Computed values

Mn2FeSn [Imm2], (112) surface by DFT-r2SCAN (remark: on the second side of (112), N next to Mn, H to Fe and Mn) -> barrier to splitting adsorbed NH3 in r2SCAN 0.92 eV, barrier to splitting gaseous NH3 in r2SCAN 0.29 eV, energy of NH3's fragments side by side in r2SCAN -1.12 eV, transition-state energy for splitting NH3 in r2SCAN 0.287 eV
(001) tetragonal Ba4Zn2O surface [P4/nmm, no. 129] by DFT-r2SCAN (remark: on the BaO side of (001), N next to Ba, H to Ba and O) -> barrier to splitting adsorbed NH3 in r2SCAN 0.18 eV, transition-state energy for splitting NH3 in r2SCAN -0.36 eV